DFT results

Q: What does r2SCAN give for a randomly mixed alloy of (LuxGd1−x)2O3 (x = 0.125) in Ia-3?
A: The site-averaged size of the atomic-sphere spin moment on gadolinium is 6.85 μ_B.

Task: estimate the r2SCAN result for a randomly mixed alloy of YGe1−xCox (x = 0.5) in Cmcm.
Answer: site-averaged size of the atomic-sphere spin moment on yttrium 0.06 μ_B and site-averaged size of the atomic-sphere spin moment on cobalt 1.51 μ_B

Task: estimate the r2SCAN+rVV10 result for a randomly mixed alloy of Nb(Se1−xSx)2 (x = 0.75) in P6_3/mmc.
Answer: site-averaged size of the atomic-sphere spin moment on niobium 0.42 μ_B

Q: What does r2SCAN give for a randomly mixed alloy of SrHfxRu1−xO3 (x = 0.5) in I4/mcm (remark: The cell didn't keep the structure that is given, since the atoms of one kind of site moved 0.26 Å together, so its values are those of a distorted form)?
A: The site-averaged size of the atomic-sphere spin moment on ruthenium is 1.13 μ_B and the site-averaged size of the atomic-sphere spin moment on oxygen is 0.08 μ_B.

Task: estimate the r2SCAN result for a randomly mixed alloy of (NbxCr1−x)2AlC (x = 0.75) in P6_3/mmc.
Answer: site-averaged size of the atomic-sphere spin moment on chromium 1.90 μ_B

Task: estimate the r2SCAN+U result for a randomly mixed alloy of In2V0.625Ti0.375O5 in Pna2_1.
Answer: site-averaged size of the atomic-sphere spin moment on vanadium 0.75 μ_B